hexagonal intermetallic Ce₅AgSn₃ [P6₃/mcm, #193]
functional: r2SCAN
number of 5s electrons per tin atom in filled states: 1.4
band center ε_5s − EF of occupied Sn states: -6.92 eV
number of 5p electrons per tin atom in filled states: 2.9
band center ε_5p − EF of occupied Sn states: -1.53 eV

tetragonal intermetallic TiFe₂Pd₉ [P4/mmm, #123]
functional: r2SCAN with spin–orbit coupling
spin contribution to the magnetization: 0.61 T

hexagonal titanium zirconium tin carbide TiZrSnC [P6₃mc, #186], at the lattice parameters of ScZrSnC
functional: SOGGA
electronic DOS in a window of about ±0.2 eV centered on the Fermi energy: 0.482 states/eV per atom

L-Mg₂NF
functional: r2SCAN
coefficient of thermal expansion (CTE) in the a direction at 300 K: 13.3 ppm/°C
axial thermal expansivity (1/b)(db/dT) at 300 K: 13.3 ppm/°C
axial thermal expansivity αc at 300 K: 5.5 ppm/°C

CuFeSb [P4/nmm]
functional: PET-OMat-S (machine-learned potential)
bulk modulus: 92 GPa

Sr2InNbO6 [P21/c]
functional: r2SCAN
pressure coefficient of the highest-frequency mode: 6.1 cm-1/GPa
γi of the highest-frequency mode: 1.22
smallest Gruneisen parameter of phonon modes at 50 cm-1 and above: 0.4
incompressibility: 159 GPa

Nowotny–Juza CdLiP
functional: DD-r2SCANH
calculated minimum direct band gap: 1.510 eV
expt.: band gap 1.3 eV (half-Heusler)

orthorhombic Zr₁₈CsSe₄S₁₂ [Cmmm, #65], (001) surface plane
functional: r2SCAN
surface energy γ: 0.25 J m-2

NbV3Mo2 [P4/mmm]
functional: r2SCAN
absolute value of eQV_zz/h at the molybdenum nucleus: 0.274 MHz
highest ν_NQR(Mo): 0.082 MHz

tetragonal lanthanum nickel aluminum germanide La₂Ni₄AlGe₃ [P4̄m2, #115]
functional: r2SCAN
remark: metallic, and in good metals electrons carry most of the heat
ratio of bulk modulus to shear modulus: 2.56
longitudinal wave velocity: 4.95 km s⁻¹
transverse sound velocity: 2.51 km s⁻¹
average acoustic velocity: 2.81 km s⁻¹
characteristic Debye temperature Θ: 325 K
κ_min: 0.83 W/(m K)

triclinic C₂₂H₃₂N₆O₆ [P1̄, #2]
functional: r2SCAN+rVV10
mean C Bader volume: 8.4 Å3
mean H Bader volume: 5.4 Å3
mean O Bader volume: 17.5 Å3
mean N Bader volume: 13.3 Å3

orthorhombic ScSbTe₃ [Fddd, #70], temperature: 600, bands: hse06, carriers: holes, doping: 19
functional: perturbation theory (r2SCAN)
clamped-ion permittivity ε∞ used for AMSET transport calculations: 14.7

rhombohedral BiSbTe₃ [R3m, #160], p-type conduction
functional: r2SCAN with spin–orbit coupling
remark: The undoped crystal's own electrons and holes change the coefficient by 10 μV/K or more up to 10¹⁹ per cm³ at 300 K, up to 10²⁰ at 600 K and up to 10²⁰ at 900 K, and the second set's often at heavier doping and lower temperature too. Those values hang on the gap, and on giving electrons and holes the same relaxation time. r2SCAN usually makes a gap too narrow. HSE06 gives these bands a gap of 0.06 eV
900 K Seebeck coefficient when doped to 1e+18 carriers per cubic centimeter: 21 μV K⁻¹
900 K Seebeck coefficient when doped to 1e+19 carriers per cubic centimeter: 38 μV K⁻¹
900 K Seebeck coefficient when doped to 1e+20 carriers per cubic centimeter: 146 μV K⁻¹
900 K Seebeck coefficient when doped to 1e+21 carriers per cubic centimeter: 109 μV K⁻¹

triclinic vanadium oxide V₁₂O₂₉ [P1̄, #2]
functional: r2SCAN+U
300 K effective density of valence-band states NV: 1.2e+20 cm^-3
energy separation to the next valence band of the same spin: 0.06 eV
absolute VBM↑–VBM↓ separation: 1.68 eV

orthorhombic strontium bismuth nitride Sr₇Bi₃N₂ [Cmmm, #65]
functional: r2SCAN+rVV10
Drude plasma frequency: 1.64 eV
Fermi-surface rms average of vF: 2.39 ×10⁵ m/s
product of electrical resistivity ρ and carrier mean free path λ: 50.1 ×10⁻¹⁶ Ω m²
lowest free-carrier plasma energy: 1.39 eV
highest plasma frequency ωp in any direction: 1.85 eV
ρ0λ along the best axis: 42.2 ×10⁻¹⁶ Ω m²

C15H6CuN7S [Pmn21]
functional: HSE06
calculated electronic band gap: 1.79 eV